{"formula": "In2AsO5", "sg": "P-1", "xc": "PBE", "Debye temperature from elastic wave velocities [K]": 359.3}
{"formula": "K3As", "sg": "R3m", "xc": "HSE06", "calculated smallest valence-to-conduction band separation at the same k-point [eV]": 0.18, "crystallographic density D_x [g cm⁻³]": 1.80, "formation energy with respect to competing phases [meV/atom]": 68, "lab value": "K3As (hexagonal, P63/mmc): density = 2.14 g/cm³ (calculated from crystal structure)"}
{"formula": "BiSbSe2Te", "sg": "R3m", "case": "2D slab, 2L", "xc": "r2SCAN+D3(BJ)", "cleavage energy [J m⁻²]": 0.33}
{"formula": "LiBa2NpO6", "sg": "I4/m", "case": "element: Np", "xc": "harmonic phonons in HSE06 (as a correction to r2SCAN's)", "lowest HSE06 optical phonon frequency at Γ (negative if imaginary) [cm^-1]": 35, "maximum HSE06 phonon frequency at Γ (no NAC) [cm^-1]": 761, "phonon ω_min over cell-doubling q (HSE06, < 0 if imaginary) [cm^-1]": 44, "HSE06 most negative phonon frequency (0 if no imaginary modes) [cm^-1]": 0, "highest HSE06 phonon frequency [cm^-1]": 761, "first moment of the normalized HSE06 phonon DOS [cm^-1]": 270}